Computed values

trigonal Zn2MgCs3F9 in P-3m1
functional: r2SCAN
E_above_hull: 45 meV atom⁻¹
cohesive energy (E_coh): 3.96 eV/atom
mass density: 5.38 g/cc

Be3Ru on a-HfO2
functional: r2SCAN
remark: a learned potential made the glass; this method failed a lab check: effective work function on HfO₂
metal gate effective work function: 3.60 eV

monoclinic Sr5BaO6 in C2/m
functional: r2SCAN
mean phonon frequency ⟨ω⟩ for Ba atoms: 107 cm⁻¹
mean phonon frequency ⟨ω⟩ for Sr atoms: 140 cm⁻¹
mean phonon frequency ⟨ω⟩ for O atoms: 286 cm⁻¹

cubic Al3InSb4 in P-43m, Sb_i
functional: r²SCAN+rVV10 with HSE06 band edges
ZPL energy for hole capture by the 0 charge state: 0.78 eV
lattice reorganization energy λ (h⁺ capture, initial q = 0): 0.55 eV

Ti6CoAs2 in P-62m
functional: r2SCAN
fractional change in magnetic moment per fractional change in volume: 7.91
bulk modulus of elasticity: 144 GPa

tetragonal Cd6K2Te7 in P42nm
functional: r²SCAN, of the electrons alone, at long wavelengths
birefringence Δn: 0.132
refraction index: 2.529

monoclinic Pt2BaSb2 in C2/m
functional: r2SCAN
product of resistivity and electron mean free path along the least favourable axis: 57.6 ×10⁻¹⁶ Ω m²

monoclinic ZnBa5 in C2/m
functional: r2SCAN
bulk elastic modulus: 10 GPa

monoclinic CeKCl5 in C2/c
functional: r²SCAN+rVV10
K/G: 1.72
speed of sound (longitudinal): 2.66 km s⁻¹
sound velocity vT (shear mode): 1.52 km s⁻¹
Debye-averaged speed of sound: 1.69 km s⁻¹
θD: 161 K
amorphous limit of the lattice thermal conductivity: 0.33 W/mK

normal spinel dimagnesium titanate in Fd-3m, F_O
functional: r²SCAN with HSE06 band edges
ZPL energy for hole capture by the 0 charge state: 4.52 eV
lattice reorganization energy λ (h⁺ capture, initial q = 0): 1.48 eV
average phonon energy ⟨ħω⟩ for hole trapping at a defect of charge 0: 54 meV
lower-bound Huang-Rhys factor for capture of a hole by the defect with charge 0: 27.2
classical barrier ΔEb for non-radiative hole capture in the 0 charge state: 1.56 eV
emission maximum assuming radiative hole capture by a center of charge 0: 3.04 eV

monoclinic Ru2Br3Cl3 in Pm
functional: r²SCAN+rVV10
ruthenium site moment: 0.20 μ_B

orthorhombic CuCsS4 in P212121
functional: HSE06
calculated Eg^dir: 2.87 eV
calculated SOC-corrected band gap: 2.84 eV

orthorhombic TiHfTe4 in Imma
functional: PBEsol
average volume per atom: 27.9 A^3/atom

trigonal IrRuMoO6 in P3m1, -1% (0001) biaxial strain
functional: PET-OMat-S (machine-learned potential)
frequency of the lowest Γ-point optical mode (negative values denote imaginary frequencies): 144.6 cm⁻¹

hexagonal Pt2Ge3 in P63/mmc
functional: r²SCAN-L
average volume per atom: 18.2 A^3/atom

CaY15O24 in C2
functional: r2SCAN
principal EFG component Vzz at the Ca site: -1.99 ×10²¹ V/m²
η of the EFG at Ca: 0.73
Ca quadrupolar coupling magnitude: 1.96 MHz
highest pure quadrupole resonance frequency of calcium: 0.397 MHz